DFT results

Compound; Space group; Theory; Remark; Result
tetragonal La1 Ni1 O2; P4/mmm; PBEsol; doubtful; "unit cell volume 50.58 Å³; number of formula units Z 1"
rhombohedral Nb3 W1; R-3m; PBEsol; -; unit cell volume (hexagonal axes, Z = 3) 202.7 Å³
tetragonal Ga2 Hf1 W5; P-4m2; HSE12s; -; "unit cell volume 126.7 Å³; number of atoms in the cell 8; volume per atom 15.84 Å³"
BaNd2PtO5; P4/mbm; r²SCAN; -; "unit cell volume 273.1 Å³; number of atoms in the cell 18"
monoclinic Mo1 Ni4 V1; C2/m; PBE; -; "unit cell volume 143.0 Å³; number of atoms in the cell 12"
WTaC2; Pmm2; HISS; -; unit cell volume (4 atoms) 42.87 Å³
monoclinic Cu2 Ga2 S1 Se1 Te2; C2; vdW-DF3-opt2; -; "unit cell volume 380.2 Å³; number of atoms in the cell 16"
Be5CdO6; Cm; PBE; -; "unit cell volume (24 atoms) 202.0 Å³; volume per atom 8.415 Å³"
tetragonal Ge3 O8 Zr1; P-4m2; PET-MAD-S 1.6 (machine-learned potential); -; "unit cell volume 124.3 Å³; number of atoms in the cell 12"
rhombohedral Cl6 Na2 Pb1 Sr1; R3; r2SCAN+SOC; -; "unit cell volume (hexagonal axes) 856.5 Å³; number of formula units Z 3; volume per atom 28.55 Å³"
MoReSi3; P4/nmm; r²SCAN; -; unit cell volume (Z = 2) 133.3 Å³
orthorhombic trisodium orthoborate; Cmcm; PBE; -; "unit cell volume 344.1 Å³; number of formula units Z 4; volume per atom 12.29 Å³"
orthorhombic As1 Cu1 K2; Cmcm; r²SCAN; -; "unit cell volume (16 atoms) 443.7 Å³; volume per atom 27.73 Å³"
tetragonal Bi2 Mn3 O2 Sr2; I4/mmm; r²SCAN; -; "unit cell volume 374.8 Å³; number of atoms in the cell 18"
monoclinic Al1 As2 Ga1 In2 Sb2; Pm; AM05; -; "unit cell volume 228.8 Å³; number of formula units Z 1"
trigonal C1 N2 Nb1 W2; P3m1; PBEsol; -; unit cell volume (6 atoms) 62.58 Å³
monoclinic O1 Se3 W1; C2/c; r2SCAN+rVV10; -; unit cell volume (40 atoms) 1002 Å³
orthorhombic Fe2 Mo2 Si5 V2; Ibam; r²SCAN; -; unit cell volume (44 atoms) 557.0 Å³
hP12-WB2; P63/mmc; r²SCAN; -; "unit cell volume 109.6 Å³; number of formula units Z 4"
Mn3IrRhSe8; Cm; r²SCAN; not the ground state; "unit cell volume 570.3 Å³; number of atoms in the cell 26"
Ba2LaCu2CoO7; Pmmm; r2SCAN+U; -; unit cell volume (Z = 1) 181.2 Å³
cinnabar-type cadmium(II) telluride; -; HISS; -; unit cell volume (Z = 3) 185.9 Å³
cubic Ir1 Mg1 Ni1 Sc1; F-43m; r2SCAN+rVV10; -; "unit cell volume 240.9 Å³; number of formula units Z 4"
HfTa2Nb2C5; R3m; r²SCAN; -; unit cell volume (hexagonal axes, Z = 3) 342.4 Å³
cubic Er1 O6 Pb2 Sb1; Fm-3m; PBEsol; -; "unit cell volume 570.8 Å³; number of atoms in the cell 40"
cubic Ga4 Mn1; Im-3m; SevenNet-0 (machine-learned potential); -; "unit cell volume 176.0 Å³; number of formula units Z 2"
wurtzite aluminium arsenide; P63mc; SCAN; -; "unit cell volume (4 atoms) 91.20 Å³; volume per atom 22.80 Å³"
face-centered cubic copper; -; GFN1-xTB (tight binding); -; "unit cell volume (4 atoms) 55.87 Å³; volume per atom 13.97 Å³"
orthorhombic B2 N1 P1; Pmn21; WC; -; "unit cell volume 68.48 Å³; number of atoms in the cell 8"
AlN; F-43m; HSE06+D3; -; "unit cell volume 81.28 Å³; number of atoms in the cell 8"
monoclinic Hf1 Mo4 O16 Zr1; C2/m; PET-OMAD-S (machine-learned potential); -; "unit cell volume (44 atoms) 723.8 Å³; volume per atom 16.45 Å³"
tetragonal Fe1 Ni6 Pt1; P4/mmm; PBEsol; -; "unit cell volume 89.11 Å³; number of formula units Z 1"